Computed values

ZrCoSn (Pnma) | r2SCAN | density of states at the Fermi energy including spin-orbit interaction: 0.54 per eV per atom
21R-SiC, n-type carriers | HSE06 + spin-orbit coupling | max. power factor/τ (T = 300 K): 11 ×10¹⁰ W/(m K² s) | max. power factor/τ (T = 600 K): 23 ×10¹⁰ W/(m K² s) | max. power factor/τ (T = 900 K): 39 ×10¹⁰ W/(m K² s)